Calculated properties

Calculations on filled skutterudite BaRu4Sb12 with r2SCAN meta-GGA (remark: without LO-TO splitting) yield a highest-frequency Γ mode without LO–TO splitting of 218 1/cm.
With r²SCAN+rVV10, we obtain for rhombohedral Ba2AuP (R3m, #160) (remark: without LO-TO splitting) a highest-frequency Γ mode without LO–TO splitting of 209 1/cm.
Calculations on LuGaO3 (P63cm) with r2SCAN meta-GGA (remark: without LO-TO splitting) yield a highest-frequency Γ mode without LO–TO splitting of 720 1/cm.
With r2SCAN meta-GGA, we obtain for rhombohedral NaAsF6 (R-3, #148) (remark: without LO-TO splitting) a highest-frequency Γ mode without LO–TO splitting of 685 1/cm.